Computed values

| formula | symmetry | functional | absorption cross section per unit volume of a small sphere in water from 400 to 700 nm [μm²/μm³] | absorption cross section per unit volume of a small sphere in water from 700 to 1350 nm [μm²/μm³] |
|---|---|---|---|---|
| tetragonal Sr2ZnGa3Ge4 | P-4m2 | r2SCAN | 11 | 4.2 |
| monoclinic Sc2Ni2Zn3 | C2/m | r2SCAN | 18 | 4.7 |
| YScTa2Ge2 | P4mm | r2SCAN | 13 | 5.2 |
| CaPdAl | Pnma | r2SCAN | 25 | 5.2 |